At the r2SCAN+U level, PbMgCo2F8 in P2/m, No. 10 shows a magnitude of the Co spin magnetic moment with spin-orbit coupling of 2.63 μ_B.